First-principles data

Task: estimate the r2SCAN+rVV10 result for C22H34Co2N2O20 in P-1, #2.
Answer: shear modulus 12.3 GPa, Young's modulus E 32.4 GPa, Poisson coefficient 0.32, ρ 1.84 g/cc, bulk modulus 21.4 GPa and universal elastic anisotropy index 4.2

Q: What does r2SCAN+rVV10 with HSE06 band edges give for W(110) [Im-3m] on top of InGaSb2(100) [P-4m2] [zincblende (110)] (remark: this method failed a lab check: a barrier's change between two metals on one substrate)?
A: The n-SBH is -0.27 eV and the p-SBH is 0.39 eV.

Q: What does HSE06 give for LiCu2F4 in P21/m?
A: The theoretical minimum direct band gap is 0.67 eV.

Q: What does r2SCAN give for a (11-20)-oriented CoAuS2 surface in R-3m, #166 (outermost layer CoAuS2, subsurface CoAuS2, from the bulk band edges)?
A: The surface electron affinity is 5.11 eV.